{"formula": "SrLu2Se4", "sg": "Pnma", "xc": "r²SCAN+rVV10", "electron effective mass [electron masses]": 0.44}
{"formula": "Ca₂ScTaO₆", "sg": "P4/mmm", "xc": "mBJ", "remark": "doubtful", "electron effective mass [electron masses]": 0.55}